Computed values

compound & symmetry & functional & remark & enthalpy of mixing ΔH$_{mix}$ from the I4/mmm end members TiZrBi and TiZrSb [meV/atom] \\
\hline
orthorhombic Bi$_3$Zr$_4$Ti$_4$Sb & Amm2 & DFT-r2SCAN & doubtful: the cell and its end members may not have kept one structure & 3.514 \\